First-principles data

Within r2SCAN meta-GGA, Mg3Hf2In3 (Pmmm) is found to have a bulk modulus of 78 GPa. Within PET-MAD-S 1.6 (machine-learned potential), Al7P2As3Sb2 (R3m) is found to have a bulk modulus of 65 GPa. Within r2SCAN meta-GGA, BiCu3Se4 (Pmn2_1) is found to have a bulk modulus of 63 GPa. Within r2SCAN meta-GGA, Mg8Pd2Si (C2/m) is found to have a bulk modulus of 57 GPa. Within r2SCAN meta-GGA, Ba2SnOF6 (Cc) is found to have a bulk modulus of 61 GPa. Within r2SCAN meta-GGA, Mg3Ru2PdSn3 (P-62m) is found to have a bulk modulus of 113 GPa. Within r2SCAN meta-GGA, CuAgAu4Zn2 (R-3m) is found to have a bulk modulus of 135 GPa. Within r2SCAN meta-GGA, Cu2ZrSn (P63/mmc) is found to have a bulk modulus of 128 GPa. Within r2SCAN meta-GGA, AgGa31Sb8As24 (R3m) is found to have a bulk modulus of 65 GPa. Within r2SCAN meta-GGA, hexagonal Ni3Sn is found to have a bulk modulus of 187 GPa. Within r2SCAN meta-GGA, Ca3Mg7Al2 (R-3m) is found to have a bulk modulus of 36 GPa. SrCu4Bi (F-43m) was studied in r2SCAN meta-GGA, where its bulk modulus equals 79 GPa.